| crystal | space group | method | result |
|---|---|---|---|
| orthorhombic PbZnO2 | Pmn2_1 | r2SCAN+rVV10 shifted to the HSE06 gap | a-axis refractive index at 589 nm 2.42; index of refraction along b at a wavelength of 589 nm 2.31; refractive index n_c at 589 nm 2.31 |
| tetragonal Lu2FeGa8 | P4/mmm | r2SCAN | modulus of elasticity in shear 51.7 GPa; modulus of elasticity in tension 128 GPa; Poisson ratio 0.24; density ρ 8.46 g/cm3; modulus of hydrostatic compression 82.6 GPa; universal anisotropy index A^U 0.12 |
| tetragonal Ba2Cr2OSe2F2 | I4/mmm | r2SCAN | cell volume per atom 19.4 Å3/atom |
| orthorhombic MgZn2Te3 | Pmn2_1 | PET-MAD-S 1.6 (machine-learned potential) | cell volume per atom 30.1 Å3/atom |
| orthorhombic (H3O)LiSO4 | Pna2_1 | r2SCAN | energy above the hull (EAH) 10 meV per atom; cohesive energy per atom 4.03 eV per atom; density ρ 2.05 g/cm3 |
| monoclinic Ta3TiCN3 | Pm | PBEsol | cell volume per atom 10.5 Å3/atom |
| vertical PbI2/SnSe2 heterostructure of monolayers | - | r2SCAN+rVV10 | interlayer binding energy per unit area 10.1 meV/Å²; interlayer distance d 3.58 angstrom; potential step due to the interface dipole -0.0792 eV |
| TaNbSi | Fmmm | SevenNet-l3i5 (machine-learned potential) | lowest zone-center optical phonon frequency (negative if imaginary) 86.80 cm^-1 |